Simulation summary

Hf$_7$ZrO$_{16}$ (space group P1)
functional: r²SCAN
refractive index with the optical electric field at polar angle 1° from the z-axis and azimuthal angle 85° from the x-axis: 2.158
refractive index with the optical electric field at polar angle 90° from the z-axis and azimuthal angle −44° from the x-axis: 2.164
refractive index with the optical electric field at polar angle 89° from the z-axis and azimuthal angle −134° from the x-axis: 2.212

ZnIn$_2$Te$_2$S$_2$ (space group P1)
functional: r2SCAN and r2SCAN+rVV10
refractive index with the optical electric field at polar angle 84° from the z-axis and azimuthal angle −9° from the x-axis: 2.612
refractive index with the optical electric field at polar angle 50° from the z-axis and azimuthal angle −105° from the x-axis: 2.682
refractive index with the optical electric field at polar angle 41° from the z-axis and azimuthal angle 88° from the x-axis: 2.798

YSi3N5 (space group P212121)
functional: r²SCAN
n$_a$: 2.197
n (E ∥ b): 2.197
refractive index n$_c$ (E ∥ c): 2.188

AgHg$_2$BS$_4$ (space group Pmn2$_1$)
functional: r²SCAN
n$_a$: 2.783
n (E ∥ b): 2.795
refractive index n$_c$ (E ∥ c): 2.929